DFT results

Task: estimate the PET-MAD corrected by r2SCAN result for orthorhombic Ba2SrTi3O9 in #35.
Answer: average linear CTE (300–1200 K, MD with a DFT-corrected MLIP) 13.4 10⁻⁶/K, magnitude of the mean linear thermal expansion coefficient from 300 to 1200 K 13.4 10⁻⁶/K and axial CTE anisotropy α_max − α_min (300–1200 K, MD with a DFT-corrected potential) 4.8 10⁻⁶/K